Simulation summary

KCsI$_{2}$ (space group P4/mmm) by GGA-PBE => energy of mixing from KI and CsI in the Fm-3m structure 27.18 meV/atom